DFT results

## calcium niobium oxide CaNb4O11 (P6322)
r²SCAN results
remark: elastically unstable
second-order elastic constant C11: 199 GPa
second-order elastic constant C12: 204 GPa
second-order elastic constant C13: 110 GPa
second-order elastic constant C33: 360 GPa
second-order elastic constant C44: 81.5 GPa

## intermetallic Pd4Zn (R-3m)
r²SCAN results
second-order elastic constant C11: 255 GPa
second-order elastic constant C12: 125 GPa
second-order elastic constant C13: 121 GPa
second-order elastic constant C33: 299 GPa
second-order elastic constant C44: 52.5 GPa
second-order elastic constant C14: -25.3 GPa

## AgYTeS (R-3m)
r2SCAN+rVV10 results
second-order elastic constant C11: 88.4 GPa
second-order elastic constant C12: 59.9 GPa
second-order elastic constant C13: 47.8 GPa
second-order elastic constant C33: 101 GPa
second-order elastic constant C44: 26.6 GPa
second-order elastic constant C14: -2.5 GPa

## Bi2O2(C4O4) (C2/m)
r2SCAN+rVV10 results
second-order elastic constant C11: 43.1 GPa
second-order elastic constant C12: 18.7 GPa
second-order elastic constant C13: 29.6 GPa
second-order elastic constant C22: 221 GPa
second-order elastic constant C23: 25.8 GPa
second-order elastic constant C33: 121 GPa